First-principles data

Crystal, Symmetry, Functional, Result
Ti3Ta2NbMn3Ru3, Cmm2, r2SCAN+rVV10, unit cell volume (24 atoms) 341.4 Å³
CaCd3O4, "I4/mmm, tetragonal", r2SCAN+rVV10, conventional cell volume (Z = 2) 208.5 Å³
KIn2Ga, "F-43m, cubic", RPBE, cell volume V (16 atoms) 474.2 Å³
AuZn2, "Cmcm, orthorhombic", r2SCAN meta-GGA, unit-cell volume 181.7 Å³; number of formula units Z 4
shandite Ni3Sn2S2, -, SevenNet-l3i5 (machine-learned potential), "conventional cell volume (hexagonal axes, 21 atoms) 354.7 Å³; volume per atom 16.89 Å³"
WSnS4, "P-6m2, hexagonal", r2SCAN+D3(BJ), unit-cell volume 120.5 Å³; number of atoms in the cell 6; volume per atom 20.08 Å³
CSi3, "Fmm2, orthorhombic", PET-OMat-S (machine-learned potential), unit cell volume (Z = 4) 250.2 Å³
HfTi3N4, Cmmm, r2SCAN meta-GGA, cell volume V 161.1 Å³; number of formula units Z 2; volume per atom 10.07 Å³
Ti2WRu4Co, "C2/m, monoclinic", DFT (PBEsol), unit-cell volume 219.9 Å³; number of atoms in the cell 16
Hg2Zn3Se4Te, R3m, BEEF-vdW, unit cell volume (hexagonal axes) 850.5 Å³; number of formula units Z 3
BaHgS2, C2/m, DFT (PBEsol), conventional cell volume 240.3 Å³; number of formula units Z 2; volume per atom 30.04 Å³
TiVW, "P4/nmm, tetragonal", r2SCAN meta-GGA, volume of the conventional unit cell (6 atoms) 91.95 Å³